DFT results

At the HSE12s level, Ga1 Sn1 Ti4 in P-6m2 shows a conventional cell volume of 101.8 Å³ and a number of atoms in the cell of 6.

According to DFT (PBE), Cr1 H1 O2 Sr1 in Pmma has a cell volume V (10 atoms) of 113.0 Å³.

At the HSE06 hybrid DFT level, B2 Ga1 N1 Sb2 in P3m1 shows a unit-cell volume of 96.19 Å³, a number of formula units Z of 1 and a volume per atom of 16.03 Å³.

According to DFT (PBEsol), Ir1 P2 Rh4 Sc2 in P4/mmm has a volume of the conventional unit cell of 131.5 Å³ and a number of atoms in the cell of 9.

According to r2SCAN meta-GGA, Ba1 Ca1 H1 N1 in P63mc has a cell volume V of 154.8 Å³ and a number of atoms in the cell of 8.

At the r2SCAN meta-GGA level, B4 Co4 Th1 Y1 in P4/mmm shows a conventional cell volume of 121.7 Å³ and a number of atoms in the cell of 10.

According to DFT (PBEsol), Cs3Cl2Br in P-3m1 has a unit cell volume (Z = 1) of 257.0 Å³ and a volume per atom of 42.83 Å³.

At the r2SCAN+rVV10 level, Mn2 Ni1 Pd1 in P4/mmm (remark: doubtful: it relaxed to a cell whose proportions differ from the given one's by over 8%) shows a volume of the unit cell of 54.85 Å³ and a number of atoms in the cell of 4.

According to DFT (PBE), La1 Na1 O6 Sn2 in Amm2 has a unit cell volume (Z = 2) of 277.5 Å³.

At the SevenNet-0 (machine-learned potential) level, Na2 O3 S1 in P21/c shows a unit cell volume (Z = 4) of 326.0 Å³.

According to r2SCAN meta-GGA, Cu1 Hf4 P1 in P4/mcc has a cell volume of 216.7 Å³ and a number of formula units Z of 2.

According to DFT (PBEsol), Co1 Ni1 Pt2 in P4/mmm has a unit cell volume of 51.66 Å³ and a number of formula units Z of 1.